Simulation summary

[r²SCAN+rVV10] Cs8H3Br4Cl (space group #166): distance to the next valence band = 0.00 eV
[r²SCAN+rVV10] Hg3AsI3 (space group #6): distance to the next valence band = 0.07 eV
[r²SCAN+rVV10] SiAsCl (space group R3m): distance to the next valence band = 0.00 eV
[r²SCAN+rVV10] Na2CeAs2 (space group #164): distance to the next valence band = 0.00 eV
[DFT (r2SCAN)] ZnTiO3 (space group #36): distance to the next valence band = 0.20 eV
[DFT (r2SCAN)] K4TiO4 (space group #2): distance to the next valence band = 0.00 eV
[DFT (r2SCAN)] feldspar-type SrGa2Si2O8: distance to the next valence band = 0.00 eV
[r²SCAN+rVV10] C13H9N3O (space group Cc): distance to the next valence band = 0.00 eV
[r²SCAN+rVV10] SrLaAuTe2S (space group #63): distance to the next valence band = 0.00 eV